Pb2SnS3 in P-3m1 by PET-OMAD-S (machine-learned potential) → entropy at 298.15 K 272.82 J/(mol K)
tetragonal platinum(II) oxide (PtO) by r²SCAN → entropy at 298.15 K 43.64 J/(mol K)
Be2SrPAs in I4mm, No. 107 by r²SCAN → entropy at 298.15 K 128.50 J/(mol K)
tetragonal zirconium oxysulfide (ZrOS) in P4/nmm, No. 129 by r²SCAN → entropy at 298.15 K 58.95 J/(mol K)